compound, symmetry, theory, energy above the convex hull [meV/atom], energy of cohesion [eV per atom], ρ_calc [g/cm^3]
C14H16CuN2O6, "P-1, No. 2", r2SCAN+rVV10, 190, 4.88, 1.67